Crystal, Symmetry, Functional, Result
Pt5Al3, Cmmm, LDA, unit cell volume (16 atoms) 225.6 Å³
Ba2CdP2, Cmc21, PET-OMAD-S (machine-learned potential), volume of the conventional unit cell 592.4 Å³; number of atoms in the cell 20; volume per atom 29.62 Å³
RbK4Cl5, P4/m, r2SCAN+rVV10, conventional cell volume 267.1 Å³; number of formula units Z 1
Mg2SiSn, I4/mmm, SCAN+rVV10, volume of the conventional unit cell 160.7 Å³; number of formula units Z 2
Mg3La, Fm-3m, MS-B86bl, unit cell volume (Z = 4) 427.4 Å³
chalcopyrite silver aluminum selenide, -, PET-OMAD-S (machine-learned potential), unit cell volume (16 atoms) 385.2 Å³
GaInNAs, P3m1, PBE, unit cell volume 78.51 Å³; number of atoms in the cell 4
antifluorite rubidium selenide, Fm-3m, PET-OMat-S+D3(BJ) (machine-learned potential), unit-cell volume (Z = 4) 510.2 Å³
Pd6HfSn, Fm-3m, LDA, unit cell volume 484.8 Å³; number of formula units Z 4; volume per atom 15.15 Å³
SrPd2SbAs, P4/nmm, r²SCAN, cell volume V (10 atoms) 217.7 Å³; volume per atom 21.77 Å³
Ca5Si4B30, Cmmm, r²SCAN, cell volume 1750 Å³; number of formula units Z 4
NbPtZn, P-6m2, revTPSS, unit-cell volume 45.47 Å³; number of formula units Z 1
CaInAlCl4F2, C2, r²SCAN, cell volume V 444.5 Å³; number of atoms in the cell 18
KYO2, R-3m, r2SCAN+U, unit cell volume (hexagonal axes) 192.2 Å³; number of atoms in the cell 12; volume per atom 16.02 Å³
Mo2PdCu, P4/nmm, r²SCAN, cell volume 1162 Å³; number of atoms in the cell 80; volume per atom 14.52 Å³
ZrTiTa3Si4, P21, HSE06, conventional cell volume 287.4 Å³; number of atoms in the cell 18; volume per atom 15.97 Å³
rock-salt barium telluride, Fm-3m, PBEsol, unit cell volume 335.6 Å³; number of atoms in the cell 8; volume per atom 41.95 Å³
CsSbO2, C2/c, r2SCAN+rVV10, cell volume (Z = 4) 369.1 Å³; volume per atom 23.07 Å³
Ga2SbP, P-4m2, LDA, unit cell volume 94.09 Å³; number of atoms in the cell 4
ScB2AlN4, P3m1, PBEsol, conventional cell volume 71.81 Å³; number of atoms in the cell 8; volume per atom 8.976 Å³
O (oxygen), Cmcm, r2SCAN+rVV10, conventional cell volume (8 atoms) 86.62 Å³
ThPb, R-3m, PBEsol, "cell volume V (hexagonal axes, 6 atoms) 174.6 Å³; volume per atom 29.09 Å³"
SrAlO3, Pm-3m, revTPSS, unit cell volume (5 atoms) 55.23 Å³
CdI2-type magnesium iodide, -, HSE06+D3, volume of the conventional unit cell (3 atoms) 96.78 Å³